DFT results

Al4Au3PtSr2 (space group No. 115)
functional: r²SCAN
CIELAB lightness L*: 85
a* value: -1
CIE 1976 b* coordinate: 2
chroma (C*ab): 3

AuPd4Nb5 (space group No. 123)
functional: HSE
density of states N(E) averaged over approximately EF ± 0.2 eV: 0.629 states/eV per atom